Calculated properties

compound	symmetry	case	method	calculated band gap in the cell [eV]
ZnAl₂SnAs₄	I-42m	light: sun, lifetime: 1, gap: HSE06, bands: hse06	HSE06, with r2SCAN's spin-orbit correction	1.52